Calculated properties

GaNi6Sc12 (Im-3, no. 204)
functional: r2SCAN
states at the Fermi level per eV per atom of its element (Sc 3d): 0.90
states at the Fermi level per eV per atom of its element (Ni 3d): 0.37
states at the Fermi level per eV per atom of its element (Ga 4s): 0.008
states at the Fermi level per eV per atom of its element (Ga 4p): 0.35

Rb2NaInBi2 (Ibam)
functional: r²SCAN+rVV10
field gradient Vzz (Bi): -53.7 ×10²¹ V/m²
field gradient's asymmetry (Bi): 0.07
quadrupole coupling size (Bi): 548 MHz
highest NQR line (Bi): 91.3 MHz

AsBaGaO (P63mc, no. 186)
functional: r2SCAN
rms displacement along one axis at 0 K (Ba): 0.039 Å
rms displacement along one axis at 0 K (Ga): 0.043 Å
rms displacement along one axis at 0 K (As): 0.042 Å
rms displacement along one axis at 0 K (O): 0.060 Å

monoclinic ZrO2 (P21/c), F on O's site next to N on O's site
functional: HSE06
remark: F_O–N_O(+5) may not be converged
metastable transition level above valence band (+5/+4): 1.47 eV
metastable transition level below conduction band (+5/+4): 3.74 eV

K4AgAuP2 (C2/m)
functional: HSE06
calculated least direct gap: 1.71 eV
calculated band gap with spin-orbit coupling: 1.60 eV
calculated least direct gap with spin-orbit coupling: 1.66 eV

(Lu0.9Bi0.1)2Sn2O7 (Fd-3m, no. 227), random-alloy phase
functional: HSE06
calculated band gap: 4.42 eV

GeMg2P4Sn (I-4, no. 82), H_i center
functional: r²SCAN with HSE06 band edges
transition level above valence band (+1/-1): 1.44 eV
transition level below conduction band (+1/-1): 0.84 eV

Au6HfY (Pmm2, no. 25)
functional: r2SCAN
permittivity at 633 nm (ε1): -0.15
permittivity at 633 nm (ε2): 14

Al2CS (P-4m2)
functional: PET-OMat-S (machine-learned potential)
elastic constant C44: 79.31 GPa
Poisson's ratio (Hill average): 0.249
longitudinal speed of sound in a polycrystal: 8.759 km/s
transverse speed of sound in a polycrystal: 5.066 km/s
elastic Debye temperature: 671.8 K

monazite-type neodymium arsenate
functional: r2SCAN
density: 5.89 g/cm³
energy above competing phases: 8 meV/atom

Hf on amorphous HfO2
functional: r²SCAN with HSE06 band edges
remark: a learned potential made the glass; doubtful
hole barrier: 4.417 eV

Ba4CoNbO8 (Cmmm)
functional: r²SCAN+U
rms displacement along one axis at 0 K (Ba): 0.036 Å
rms displacement along one axis at 0 K (Co): 0.039 Å
rms displacement along one axis at 0 K (Nb): 0.032 Å
rms displacement along one axis at 0 K (O): 0.061 Å

GeNi6V (P4/mmm, no. 123)
functional: r2SCAN
states at the Fermi level: 0.65 per eV per atom

Bi2Ca2Zn (Ibam, no. 72)
functional: r²SCAN+rVV10
sunlight absorbed by an opaque piece: 59 %
daylight through a 10 nm film: 25 %
width of hyperbolic range: 0.00 eV
mean interband ε2 from 800 to 2500 nm: 1.9

ordered Cs0.25K0.75Cl (Cmmm, no. 65), +1.5% (010) biaxial strain
functional: HSE06
longest distance from Cl to its first shell of neighbours: 3.435 Å
strain normal to the (010) plane: -0.515 %

FeMn2Sn (F-43m, no. 216), (110) face, film thickness 6.3 Å
functional: PET-OMat-S (machine-learned potential)
surface energy: 1.39 J/m²

MgBeSn2P4 (I-4), Be vacancy, in the growth that favours it most
functional: r²SCAN with HSE06 band edges
formation energy with Fermi level at valence band top (charge -2): 4.07 eV

BaRb2Se4Zn2 (C2/m, no. 12)
functional: r²SCAN+rVV10
hole mass (along b): 0.40 m_e
hole mass (at 8° from c): 3.0 m_e
hole mass (at 8° from the normal to the bc plane): 8.3 m_e

Ca2Cu3GaGe4 (P-4m2)
functional: r2SCAN
states at the Fermi level: 0.22 per eV per atom

C2CoMn (Pm, no. 6)
functional: r2SCAN
density: 6.742 g/cm³
mean distance to the nearest neighbour: 1.734 Å
lattice constant a: 3.706 Å
lattice constant b: 2.566 Å
lattice constant c: 3.784 Å
β of the conventional cell: 109.3 °

NbPd2Pt4 (C2/m, no. 12), (110) face, film thickness 10.7 Å
functional: optPBE-vdW
work function: 5.29 eV

C26H28CoN2O10 (P-1, no. 2)
functional: HSE06
calculated band gap: 3.99 eV

AuCdNiSr (R3m, no. 160), +4.5% (11-20) biaxial strain
functional: r2SCAN
lowest optical phonon at the zone centre (negative if imaginary): 62.10 cm⁻¹

Au3Pd4Y (Pmma, no. 51), (221) face
functional: r2SCAN
work function: 4.36 eV